r2SCAN meta-GGA gives orthorhombic CoHf2Sc (Pnma) a total spin moment of 0.00 μB per formula unit. r2SCAN meta-GGA gives LiNiAl2 (Cmcm) a net moment of 0.00 μB/formula unit. DFT-LDA gives cubic AlMo4S8 (F-43m) a total spin moment of 0.00 μB per formula unit. r2SCAN+U gives monoclinic VHf2NaF11 (C2/m) a magnetic moment per formula unit of 0.00 μB. r2SCAN+U predicts that monoclinic VTaSr2O6 (C2/m) has a net moment per formula unit of 0.00 μB. r2SCAN meta-GGA predicts that orthorhombic InNiNa2F7 (Imma) has a magnetic moment of 0.00 μB per formula unit. r2SCAN meta-GGA predicts that Y4GeAs2 (I-42d) has a total magnetic moment per formula unit of 1.89 μB. r2SCAN meta-GGA predicts that orthorhombic Sn2CaBaSb4 (Cmme) has a magnetic moment of 0.00 μB per formula unit. r2SCAN meta-GGA predicts that SrSnF6 (R-3) has a magnetic moment of 0.00 μB per formula unit. r2SCAN meta-GGA predicts that orthorhombic In2GeTe3 (Immm) has a magnetic moment per formula unit of 0.00 μB. r2SCAN meta-GGA predicts that tetragonal Pt4CsSi4 (I422) has a net magnetic moment of 0.00 μB/formula unit. r2SCAN meta-GGA gives triclinic In4Ba6NHOF24 (P1) a total magnetic moment of 0.00 μB/formula unit.